## KLi3Np2S6 [C2/m, No. 12]
DFT (r2SCAN) results
spacing between the uppermost valence band and the next one of like spin: 0.02 eV

## C7H7NO6Sr [P-1], N vacancy
r²SCAN+rVV10 with HSE06 band edges results
ZPL energy for hole capture by the -1 charge state: 2.89 eV
Franck-Condon shift d_FC for capture of a hole by a center of charge -1: 0.66 eV
average phonon energy ⟨ħω⟩ for hole trapping at a defect of charge -1: 137 meV
luminescence band maximum for radiative capture of a hole by the defect with charge -1: 2.23 eV
PL band width W(300 K) for hole capture by the -1 state: 0.72 eV

## Li3BS3 [Pnma, No. 62], Cl replacing S (ClS), Wyckoff position 8d at (0.08, 0.59, 0.24)
r²SCAN with HSE06 band edges results
number of unpaired spins in charge state +1: 0.00
number of unpaired spins in charge state 0: 1
number of unpaired spins in charge state -1: 0.00

## PNO2F6 [C2/m, No. 12], external pressure of 1 GPa
r²SCAN+D3(BJ) results
wavenumber of the lowest-lying optical phonon at the Brillouin zone centre (negative if imaginary): 53.04 cm^-1

## TlBiTe2 [R-3m, No. 166], vacancy on the Bi sublattice (VBi), Δμ at the growth limit of lowest defect ΔH_f
r²SCAN+rVV10 with HSE06 band edges results
remark: further charges may be stable
formation energy at the VBM for charge state +1: 1.08 eV
formation energy at the VBM for charge state -3: 1.50 eV

## Tl4Y3UTe8 [R-3m, No. 166]
r²SCAN+rVV10 results
electron eff. mass (ab plane): 0.56 m0

## Fe2Co [Cmmm]
DFT (r2SCAN) results
linear strain along a (%) per 1% increase in volume: 0.33
per cent change in b-axis length for a unit-cell volume change of 1 per cent: 0.34
relative change in cell parameter c (%) for a relative volume change of 1%: 0.33

## Ru5Pt3 [P-6m2, No. 187]
r²SCAN-L results
cell volume per atom: 14.5 A^3/atom

## W4CuAgGa2 [Pm, No. 6], ε_biax = +3% in the (001) plane
DFT (r2SCAN) results
lattice parameter along the a axis: 4.508 Å
unit cell dimension b: 3.276 Å
length of lattice vector c: 8.639 Å
calculated density: 13.63 g/cm³
mean nearest-neighbor separation: 2.643 Å
shortest Ga nearest-neighbour distance: 2.605 Å

## Ba3AlN3 [P21/c, No. 14]
hybrid DFT (HSE06) results
formation enthalpy: -0.70 eV/atom

## Sc4CdCu2Zn [R-3m, No. 166]
DFT (PBEsol) results
cell volume per atom: 18.1 A^3/atom

## wurtzite GaN [P63mc, No. 186], P–Sc defect pair (PN–ScGa)
hybrid DFT (HSE06) results
remark: P_N–Sc_Ga(+6) can rearrange into a lower defect; P_N–Sc_Ga(+6) may not be converged; shallow levels aren't counted
highest stable charge state: 6 e